NaFe3O5 (space group Pnnm) | r2SCAN+U | elastic constant (C11) 249 GPa | elastic constant (C12) 113 GPa | elastic constant (C13) 85.7 GPa | elastic constant (C22) 165 GPa | elastic constant (C23) 68.2 GPa | elastic constant (C33) 277 GPa
TaFeRh2 (space group P4/mmm) | DFT-r2SCAN | volume 14.2 Å³ per atom
CaMg3Se4 (space group Cm) | DFT-r2SCAN | static permittivity 6.8
Al2SiS (space group I-42d), temperature: 600 K | DFT-r2SCAN | frequency below which heat is carried in 100 nm grains (50%) 100 cm-1 | frequency below which heat is carried in 100 nm grains (90%) 211 cm-1